Simulation summary

Formula; Space group; Case; Theory; Result
Sr2NBr; #166; T = 300 K; r2SCAN; "lattice thermal conductivity 3.6 W/(m K); isotopically pure lattice thermal conductivity 3.7 W/(m K); lattice thermal conductivity in 100 nm grains 2.9 W/(m K); lattice thermal diffusivity 2.3 mm²/s; isochoric heat capacity 1.58 MJ/(m³ K); heat capacity weighted anharmonic linewidth percent of frequency 3.2"
NaFe(SeO4)2; C2/m; at 300 K; r2SCAN+U; "lattice thermal conductivity (a) 1.7 W/(m K); lattice thermal conductivity (b) 3.0 W/(m K); lattice thermal conductivity (c) 1.1 W/(m K)"